At the r2SCANh level, Al2GeS (space group No. 122) shows a unit cell volume of 348.6 Å³, a number of formula units Z of 4 and a volume per atom of 21.79 Å³. According to DFT (PBEsol), Hf5Se4 (space group I4/m) has a unit cell volume (Z = 2) of 369.0 Å³. According to r2SCAN meta-GGA, yttrium zirconate (Y2Zr2O7) (space group No. 40) has a unit cell volume of 572.0 Å³, a number of atoms in the cell of 44 and a volume per atom of 13.00 Å³. According to SevenNet-0 (machine-learned potential), RhBaSi (space group No. 198) has a unit cell volume of 295.9 Å³ and a number of atoms in the cell of 12. At the DFT (PBEsol) level, Mn3SeO6 (space group R3) shows a unit cell volume (hexagonal axes) of 320.7 Å³ and a number of formula units Z of 3. According to r2SCAN meta-GGA, Ni3PtAl4 (space group R3) has a unit cell volume (hexagonal axes) of 305.0 Å³, a number of atoms in the cell of 24 and a volume per atom of 12.71 Å³. At the HSEsol level, sodium digermanate (Na2Ge2O5) (space group No. 14) shows a unit cell volume of 502.6 Å³ and a number of atoms in the cell of 36. According to r2SCAN+D3(BJ), CHP5O3 (space group Cc) has a unit cell volume of 567.1 Å³, a number of atoms in the cell of 40 and a volume per atom of 14.18 Å³. According to r2SCAN meta-GGA, SnAg4 (space group No. 87) has a unit cell volume of 184.7 Å³ and a number of formula units Z of 2. According to PET-MAD-S 1.6 (machine-learned potential), Al2GaPAs2 (space group No. 44) has a unit cell volume (12 atoms) of 264.4 Å³. According to MACE-MPA-0 (machine-learned potential), Ga2VNb3C2 (space group No. 156) has a unit cell volume of 112.3 Å³ and a number of atoms in the cell of 8. At the HSE06 hybrid DFT level, Ca3SeO6 (space group No. 148) shows a unit cell volume (hexagonal axes, Z = 3) of 366.1 Å³.